First-principles data

Crystal & Space group & Theory & Remark & Result \\
\hline
RbPu2Br6 & P-31m & r2SCAN+U & - & hull distance 0.0 meV atom⁻¹; mass density 4.68 g/cc \\
Rh2NbGe & I4/mmm & r²SCAN & - & electric field gradient (EFG) Vzz at germanium nuclei 8.80 ×10²¹ V/m²; Ge quadrupolar asymmetry parameter ηQ 0.00; absolute value of eQV_zz/h at the germanium nucleus 41.7 MHz; highest nuclear quadrupole resonance frequency of germanium 6.95 MHz \\
Ba2Pt2In3Sn & Cm & r²SCAN & metallic, and in good metals electrons carry most of the heat & Pugh ratio (K/G) 2.19; longitudinal wave velocity 3.18 km/s; sound velocity vT (shear mode) 1.69 km/s; average sound velocity 1.89 km/s; characteristic Debye temperature Θ 187 K; amorphous limit of the lattice thermal conductivity 0.40 W/mK \\
TlMnTeO6 & P312 & r²SCAN & - & saturation magnetisation μ_0M_s 0.23 T; P(EF) 11 % \\
La2CoGeO6 & R-3 & HSE & - & largest absolute integrated magnetization in any Co atomic sphere 2.61 μ_B \\
NaBeN & P4/nmm & r²SCAN & - & mass density 2.69 g/cc; formation energy with respect to competing phases 83 meV atom⁻¹; cohesive energy (E_coh) 3.88 eV atom⁻¹ \\
BaAuIn & P-6m2 & r²SCAN & - & wavelength at the reflectance minimum 410 nm; R at the reflectance dip 15 % \\
SrMg & Pm-3m & r²SCAN & - & average formation energy E_f for a vacancy set 0.94 eV \\